{"compound": "Si:Al ([Al] = 4×10¹³ cm⁻³, strain ε = +0.6%)", "method": "VASP (PBEsol)", "binding energy [meV]": 37.5, "square root of the mean-square radius [nm]": 2.79}